[r2SCAN] Tm3B5O12 (Pmna): cutoff MFP giving half of the total lattice thermal conductivity at 300 K by the BTE with the r2SCAN meta-GGA = 78.5 nm, average lattice thermal conductivity κL at 300 K without isotope scattering (Boltzmann transport equation, r2SCAN) = 7.62 W m-1 K-1, four-phonon scattering fraction for heat-carrying modes at 300 K from the Boltzmann transport equation with r2SCAN = 5.7 %